- CoNi3 [P4/mmm]: PBEsol total spin moment per formula unit 3.52 μB